Yb2TlGe2 (space group P4/mbm)
functional: PBEsol, quasi-harmonic to first order
direction-averaged linear CTE at room temperature from PBEsol: 19.2 10⁻⁶/K
PBEsol Grüneisen parameter γ at room temperature: 1.62
PBEsol temperature derivative of pressure at constant volume at room temperature: 2.96 MPa/K

Ti$_{2}$GeC MAX phase
functional: PBEsol, quasi-harmonic to first order
direction-averaged linear CTE at room temperature from PBEsol: 7.8 10⁻⁶/K
DFT-PBEsol average linear TEC in the range 300–1000 K: 9.0 10⁻⁶/K
PBEsol Grüneisen parameter γ at room temperature: 1.50
observed: linear thermal expansion coefficient = 8.6 10⁻⁶/K (211 MAX phase, along c, high-temperature diffraction)

TaZn2 (space group Fd-3m)
functional: PBEsol, quasi-harmonic to first order
direction-averaged linear CTE at room temperature from PBEsol: 10.7 10⁻⁶/K
DFT-PBEsol average linear TEC in the range 300–1000 K: 11.2 10⁻⁶/K
PBEsol Grüneisen parameter γ at room temperature: 1.96
PBEsol temperature derivative of pressure at constant volume at room temperature: 5.41 MPa/K

Ba2B7O8N3 (space group C2)
functional: PBEsol, quasi-harmonic to first order
direction-averaged linear CTE at room temperature from PBEsol: 9.2 10⁻⁶/K
DFT-PBEsol average linear TEC in the range 300–1000 K: 10.3 10⁻⁶/K
PBEsol Grüneisen parameter γ at room temperature: 0.65

Re$_{3}$C (space group P6$_{3}$/mmc, no. 194)
functional: PBEsol, quasi-harmonic to first order
direction-averaged linear CTE at room temperature from PBEsol: 5.3 10⁻⁶/K
DFT-PBEsol average linear TEC in the range 300–1000 K: 5.8 10⁻⁶/K
PBEsol Grüneisen parameter γ at room temperature: 2.16
PBEsol temperature derivative of pressure at constant volume at room temperature: 6.30 MPa/K

DyMg$_{4}$CuAg$_{4}$ (space group P4mm, no. 99)
functional: PBEsol, quasi-harmonic to first order
direction-averaged linear CTE at room temperature from PBEsol: 20.5 10⁻⁶/K
PBEsol Grüneisen parameter γ at room temperature: 1.94
PBEsol temperature derivative of pressure at constant volume at room temperature: 4.26 MPa/K

Lu$_{2}$ZnZrO$_{6}$ (space group Cmc2$_{1}$, no. 36)
functional: PBEsol, quasi-harmonic to first order
direction-averaged linear CTE at room temperature from PBEsol: 8.2 10⁻⁶/K
DFT-PBEsol average linear TEC in the range 300–1000 K: 9.5 10⁻⁶/K
PBEsol Grüneisen parameter γ at room temperature: 1.55
PBEsol temperature derivative of pressure at constant volume at room temperature: 4.27 MPa/K

PrOs$_{2}$Si$_{2}$ (space group I4/mmm, no. 139)
functional: PBEsol, quasi-harmonic to first order
direction-averaged linear CTE at room temperature from PBEsol: 6.6 10⁻⁶/K
DFT-PBEsol average linear TEC in the range 300–1000 K: 7.1 10⁻⁶/K
PBEsol Grüneisen parameter γ at room temperature: 1.44

RhHgPb (space group P4/mbm, no. 127)
functional: PBEsol, quasi-harmonic to first order
direction-averaged linear CTE at room temperature from PBEsol: 13.3 10⁻⁶/K
DFT-PBEsol average linear TEC in the range 300–1000 K: 13.6 10⁻⁶/K
PBEsol Grüneisen parameter γ at room temperature: 1.94

Ti$_{2}$Sn (space group P6$_{3}$/mmc, no. 194)
functional: PBEsol, quasi-harmonic to first order
direction-averaged linear CTE at room temperature from PBEsol: 10.9 10⁻⁶/K
DFT-PBEsol average linear TEC in the range 300–1000 K: 11.8 10⁻⁶/K
PBEsol Grüneisen parameter γ at room temperature: 1.81
PBEsol temperature derivative of pressure at constant volume at room temperature: 4.01 MPa/K

B2 MgTl (space group Pm-3m)
functional: PBEsol, quasi-harmonic to first order
direction-averaged linear CTE at room temperature from PBEsol: 30.0 10⁻⁶/K
PBEsol Grüneisen parameter γ at room temperature: 2.02

Os3Ge7 (space group Im-3m)
functional: PBEsol, quasi-harmonic to first order
direction-averaged linear CTE at room temperature from PBEsol: 8.2 10⁻⁶/K
DFT-PBEsol average linear TEC in the range 300–1000 K: 8.5 10⁻⁶/K
PBEsol Grüneisen parameter γ at room temperature: 1.65
PBEsol temperature derivative of pressure at constant volume at room temperature: 3.98 MPa/K

2H-SiC (space group P63mc)
functional: PBEsol, quasi-harmonic to first order
direction-averaged linear CTE at room temperature from PBEsol: 2.4 10⁻⁶/K
DFT-PBEsol average linear TEC in the range 300–1000 K: 4.2 10⁻⁶/K
PBEsol Grüneisen parameter γ at room temperature: 0.71
PBEsol temperature derivative of pressure at constant volume at room temperature: 1.55 MPa/K
observed: SiC (phase not stated): Grüneisen parameter = 0.76 (high-temperature value, thermal expansion); SiC (α, P63mc): linear thermal expansion coefficient = 4 10⁻⁶/K (ceramic, 298 to 973 K, sintered)

Ta$_{2}$AuBe$_{2}$ (space group P4/mbm, no. 127)
functional: PBEsol, quasi-harmonic to first order
direction-averaged linear CTE at room temperature from PBEsol: 7.0 10⁻⁶/K
DFT-PBEsol average linear TEC in the range 300–1000 K: 7.8 10⁻⁶/K
PBEsol Grüneisen parameter γ at room temperature: 1.64
PBEsol temperature derivative of pressure at constant volume at room temperature: 4.18 MPa/K

TaW (space group Pm$\bar{3}$m, no. 221)
functional: PBEsol, quasi-harmonic to first order
direction-averaged linear CTE at room temperature from PBEsol: 5.4 10⁻⁶/K
DFT-PBEsol average linear TEC in the range 300–1000 K: 5.7 10⁻⁶/K
PBEsol Grüneisen parameter γ at room temperature: 1.72

Sc$_{3}$AlN (space group Pm$\bar{3}$m, no. 221)
functional: PBEsol, quasi-harmonic to first order
direction-averaged linear CTE at room temperature from PBEsol: 8.0 10⁻⁶/K
DFT-PBEsol average linear TEC in the range 300–1000 K: 9.2 10⁻⁶/K
PBEsol Grüneisen parameter γ at room temperature: 1.28
PBEsol temperature derivative of pressure at constant volume at room temperature: 2.73 MPa/K